Calculated properties

Q: What does r2SCAN meta-GGA give for ZnIrTaO₆ (P4₂nm, #102)?
A: The G is 87.9 GPa, the Young's modulus is 232 GPa, the Poisson's ratio (μ) is 0.32, the D_calc is 8.87 g/cc, the incompressibility K is 211 GPa and the universal anisotropy index (5G_V/G_R + K_V/K_R − 6) is 1.3.

Task: estimate the r²SCAN+U result for CuNi9O10 (P-1).
Answer: G 91 GPa and Young's modulus 239 GPa

Q: What does r²SCAN+U give for BaSrLaWO₆ (P1̄, #2)?
A: The G is 47.8 GPa, the Young's modulus is 128 GPa, the Poisson's ratio (μ) is 0.34, the D_calc is 6.87 g/cc, the incompressibility K is 129 GPa and the universal anisotropy index (5G_V/G_R + K_V/K_R − 6) is 0.52.

Q: What does r2SCAN meta-GGA give for TiTa₃B₄ (Cm, #8)?
A: The G is 223 GPa and the Young's modulus is 528 GPa.

Q: What does r2SCAN meta-GGA give for BaYAg₂ (P4/mmm, #123)?
A: The G is 17.1 GPa, the Young's modulus is 45.1 GPa, the Poisson's ratio (μ) is 0.32, the D_calc is 6.48 g/cc, the incompressibility K is 41.7 GPa and the universal anisotropy index (5G_V/G_R + K_V/K_R − 6) is 0.31.

Q: What does r2SCAN meta-GGA give for Na2W2O7 (Cmc21)?
A: The G is 48.3 GPa, the Young's modulus is 122 GPa, the Poisson's ratio (μ) is 0.27, the D_calc is 6.32 g/cc, the incompressibility K is 74.4 GPa and the universal anisotropy index (5G_V/G_R + K_V/K_R − 6) is 3.2.

Task: estimate the r2SCAN meta-GGA result for KTlBiF₆ (Pmmm, #47).
Answer: G 24 GPa and Young's modulus 65 GPa

Q: What does r²SCAN+rVV10 give for Li₂BaSiTe₄ (I4̄2m, #121)?
A: The G is 16 GPa and the Young's modulus is 40 GPa.